First-principles data

- AsPO4 (Pnma): r2SCAN+rVV10 root-mean-square displacement of As along one axis at 0 K 0.041 Å, root-mean-square displacement of P along one axis at 0 K 0.042 Å, root-mean-square displacement of O along one axis at 0 K 0.060 Å
- Ta3Ga7 (C2/m): DFT-r2SCAN absorption cross section per unit volume of a small sphere in water from 400 to 700 nm 11 μm²/μm³, absorption cross section per unit volume of a small sphere in water from 700 to 1350 nm 4.3 μm²/μm³
- Y2CmN3 (P-3m1, #164): DFT-r2SCAN partial DOS of Y 4d states at EF per eV and Y atom 0.018, Cm 6d PDOS at EF (states/eV/Cm atom) 0.021, Cm 5f PDOS at EF (states/eV/Cm atom) 0.038, partial DOS of N 2p states at EF per eV and N atom 0.039
- cotunnite-type calcium hydride, point defect V_H, site 4c at 0.36 0.25 0.43: DD-RSH-CAM (remark: further charges may be stable) donor level (+/0) above Ev 3.41 eV, donor level (+/0) below Ec 1.61 eV, acceptor level (0/-) above Ev 4.61 eV, acceptor level (0/-) below Ec 0.41 eV
- Ba3Cu2Si4 (C2/m, #12): DFT-r2SCAN mean Bader effective charge QB of Ba 1.23 e, mean Bader effective charge QB of Cu -0.44 e, mean Bader effective charge QB of Si -0.70 e
- MnCo (R-3m, #166): DFT-r2SCAN L* value 80, colour parameter a* 2, b* 1, CIELAB chroma C* 3
- LaCo (R-3m, #166): r2SCAN+rVV10 real part of the dielectric function at 633 nm 5.1, ε″(633 nm) 22
- NdVO4 (neodymium vanadate) (I41/amd, #141): DFT-r2SCAN bulk/shear modulus ratio 2.98, longitudinal acoustic velocity 6.11 km s⁻¹, transverse acoustic velocity 2.94 km s⁻¹, average speed of sound 3.31 km s⁻¹, characteristic Debye temperature Θ 404 K, lower limit of lattice thermal conductivity 1.1 W/m·K
- Zr8C2N (C2/m): DFT-r2SCAN average imaginary part of the interband relative permittivity (800–2500 nm) 35
- Ge–Se glass (24 at.% Ge and 76 at.% Se): r2SCAN+rVV10 (remark: a learned potential made the glass) vibrational specific heat (harmonic, T = 100 K) 0.217 J/(g K), vibrational specific heat (harmonic, T = 150 K) 0.261 J/(g K), vibrational specific heat (harmonic, T = 200 K) 0.284 J/(g K), vibrational specific heat (harmonic, T = 250 K) 0.296 J/(g K), vibrational specific heat (harmonic, T = 300 K) 0.304 J/(g K), vibrational specific heat (harmonic, T = 400 K) 0.311 J/(g K)
- cubic BaMoO3, point defect Te_Mo, 1 in 8: DFT-HSE06 density of states N(E) averaged over approximately EF ± 0.4 eV 0.239 states/eV per atom
- SrLaCuSe2S (Cmcm, #63): r2SCAN+rVV10 a-axis hole mass mh,a 1.1 m0, effective mass of holes in the b direction 1.4 m0, hole effective mass along the c axis 3.0 m0